compound, symmetry, system, theory, result
Sr3Al3N5, #2, -, HSE06, theoretical least direct gap 3.55 eV
LiPa2UO8, #22, -, HSE06, theoretical least direct gap 3.12 eV
RbKNa2S2, #99, -, HSE06, theoretical least direct gap 3.55 eV; theoretical band gap with spin-orbit coupling 3.47 eV
TlYIn2O6, #146, -, HSE06, theoretical least direct gap 2.79 eV; theoretical band gap with spin-orbit coupling 2.59 eV; theoretical least direct gap with spin-orbit coupling 2.80 eV
Cs2Rb3TlBr6, #12, -, HSE06, theoretical least direct gap 4.83 eV; theoretical band gap with spin-orbit coupling 4.49 eV; theoretical least direct gap with spin-orbit coupling 4.50 eV
C27H18Br2, #5, -, r²SCAN+rVV10, theoretical least direct gap 3.31 eV
Bi5Fe2O12, #1, -, r²SCANh, theoretical least direct gap 1.53 eV; density 8.63 g/cm³; energy above competing phases 59 meV/atom
BiScS3, #161, -, HSE06, theoretical least direct gap 2.43 eV
Mg3Sb2, P-3m1, on the r2SCAN+rVV10 structure, B3LYP, theoretical least direct gap 2.25 eV
Na2OsCdH6, #164, -, HSE06, theoretical least direct gap 3.46 eV; theoretical band gap with spin-orbit coupling 3.11 eV; theoretical least direct gap with spin-orbit coupling 3.34 eV
Ag2PdF6, #162, -, r2SCAN, theoretical least direct gap 1.33 eV
K2Pt(CN)4, #56, -, HSE06, theoretical least direct gap 3.19 eV; theoretical band gap with spin-orbit coupling 3.01 eV; theoretical least direct gap with spin-orbit coupling 3.01 eV
Co7Al22O40, C2, -, HSE06, theoretical least direct gap 5.04 eV
Cs4TeO5, I4, -, HSE06, theoretical least direct gap 3.48 eV; theoretical band gap with spin-orbit coupling 3.48 eV; theoretical least direct gap with spin-orbit coupling 3.48 eV
BiTa7O19, #182, -, r2SCAN, theoretical least direct gap 3.55 eV; theoretical band gap with spin-orbit coupling 3.23 eV
NaNpPo2, R-3m, -, r²SCAN+rVV10, theoretical least direct gap 0.86 eV